First-principles data

Calculations on HgLa₂O₂S₂ (No. 137) with self-consistent phonons (a learned potential corrected by r2SCAN, on DFT's structure as the potential relaxed it when warm) yield a dynamical stabilization temperature (SCPH, r2SCAN-corrected potential) of 0.0 K, a static frequency of the softest cell-doubling mode at 300 K (SCPH, r2SCAN-corrected potential) of 17 cm-1, a lowest static optical phonon frequency at Γ (SCPH, r²SCAN-corrected potential, 300 K) of 27 cm-1, a SCPH lowest static phonon frequency of the superlattice at 300 K with an interatomic potential corrected to the r2SCAN level of 17 cm-1, a SCPH vibrational entropy S_vib at 300 K (r2SCAN-corrected potential) of 221.9 J/(mol K) and a vibrational free energy at 300 K from SCPH with an r2SCAN-corrected potential of -12.5 meV per atom.
With self-consistent phonons (a learned potential corrected by r2SCAN, on DFT's structure as the potential relaxed it when warm), we obtain for orthorhombic inverse perovskite Ca₃OSi (No. 62) a dynamical stabilization temperature (SCPH, r2SCAN-corrected potential) of 0.0 K, a static frequency of the softest cell-doubling mode at 300 K (SCPH, r2SCAN-corrected potential) of 20 cm-1, a lowest static optical phonon frequency at Γ (SCPH, r²SCAN-corrected potential, 300 K) of 13 cm-1, a SCPH lowest static phonon frequency of the superlattice at 300 K with an interatomic potential corrected to the r2SCAN level of 13 cm-1, a SCPH vibrational entropy S_vib at 300 K (r2SCAN-corrected potential) of 138.0 J/(mol K) and a vibrational free energy at 300 K from SCPH with an r2SCAN-corrected potential of -0.2 meV per atom.